First-principles data

* YCI [No. 12]: r2SCAN+rVV10 unit cell volume (12 atoms) 294.8 Å³
* HfPt6Si4 [No. 187]: r2SCAN+SOC cell volume (Z = 1) 167.6 Å³
* Cu2HgSnSeTe3 [No. 8]: MACE-MPA-0 (machine-learned potential) volume of the conventional unit cell 477.5 Å³, number of atoms in the cell 16
* RhMn [No. 221]: rSCAN conventional cell volume 27.61 Å³, number of atoms in the cell 2
* NaBiSeS [No. 9]: HSE06+D3 cell volume V 380.8 Å³, number of atoms in the cell 16, volume per atom 23.80 Å³
* TaIrNiAl [No. 160]: N12 cell volume (hexagonal axes) 168.6 Å³, number of formula units Z 3, volume per atom 14.05 Å³
* MnBr2 [No. 164]: BLYP (remark: it relaxed far from the starting structure) volume of the conventional unit cell (Z = 1) 155.4 Å³, volume per atom 51.80 Å³
* HfSeS [No. 8]: PET-OMat-S+D3(BJ) (machine-learned potential) unit-cell volume (18 atoms) 415.0 Å³, volume per atom 23.06 Å³
* BaTeF6 [No. 225]: SevenNet-0 (machine-learned potential) unit cell volume (32 atoms) 830.7 Å³
* TiTa [No. 166]: DFT (PBE) conventional cell volume (hexagonal axes) 108.3 Å³, number of atoms in the cell 6, volume per atom 18.05 Å³
* Nb2V5MnSiB4 [No. 124]: r2SCAN meta-GGA unit cell volume 580.8 Å³, number of atoms in the cell 52
* LiZr4Rh4Cu3Sn4 [No. 215]: r2SCAN+rVV10 cell volume (Z = 1) 265.0 Å³, volume per atom 16.56 Å³
* ordered Ca0.5Sr0.5SnO3 [No. 123]: MACE-MPA-0 (machine-learned potential) cell volume V 136.7 Å³, number of atoms in the cell 10, volume per atom 13.67 Å³
* Mg2ZnMoO6 [No. 146]: r2SCANh unit-cell volume (hexagonal axes) 311.4 Å³, number of atoms in the cell 30, volume per atom 10.38 Å³
* MgHg3O4 [Pm]: DFT (PBEsol) cell volume (8 atoms) 127.9 Å³
* Hf6BiSb [No. 187]: RPBE cell volume (8 atoms) 183.3 Å³
* Mn2Pd5Sn [No. 55]: r2SCAN meta-GGA cell volume (16 atoms) 249.3 Å³
* NaIO3 [No. 62]: DFT (PBEsol) volume of the unit cell 290.3 Å³, number of atoms in the cell 20
* Pd4Pt3Ga [No. 12]: r2SCAN meta-GGA volume of the unit cell 239.2 Å³, number of atoms in the cell 16, volume per atom 14.95 Å³
* CeAuZn [No. 62]: r2SCAN meta-GGA volume of the conventional unit cell (12 atoms) 263.3 Å³, volume per atom 21.94 Å³
* TiIrF5 [No. 2]: r2SCAN+U+rVV10 cell volume 522.1 Å³, number of formula units Z 6, volume per atom 12.43 Å³
* NiSi [No. 47]: r2SCAN meta-GGA unit-cell volume 21.86 Å³, number of atoms in the cell 2, volume per atom 10.93 Å³
* Ga2AlSb3 [No. 22]: HSE06 hybrid DFT volume of the unit cell 557.9 Å³, number of formula units Z 4
* Pd2S3 [Pmmn]: vdW-DF3-opt2 volume of the conventional unit cell (Z = 2) 210.9 Å³
* FeCo3Pd3 [No. 44]: MACE-MPA-0 (machine-learned potential) unit cell volume (Z = 2) 186.0 Å³
* ordered In0.5Al0.5As0.75Sb0.25 [No. 25]: r2SCAN meta-GGA unit-cell volume (8 atoms) 216.5 Å³, volume per atom 27.06 Å³
* Eu2BN2I [No. 166]: r2SCAN meta-GGA volume of the conventional unit cell (hexagonal axes) 401.6 Å³, number of atoms in the cell 18
* PdP2 [No. 15]: DFT (PBEsol) conventional cell volume (12 atoms) 196.7 Å³, volume per atom 16.39 Å³
* TiAg6Al2 [No. 139]: r2SCAN meta-GGA unit cell volume 301.3 Å³, number of formula units Z 2
* fluorite-type LaH2 [Fm-3m]: DFT-LDA conventional cell volume (Z = 4) 171.6 Å³
* S [P3221]: DFT-LDA (remark: doubtful: it relaxed to a cell whose proportions differ from the given one's by over 8%) conventional cell volume 188.8 Å³, number of atoms in the cell 9
* Ru4GeSi3 [R3]: PET-OMat-S (machine-learned potential) unit cell volume (hexagonal axes) 326.6 Å³, number of atoms in the cell 24, volume per atom 13.61 Å³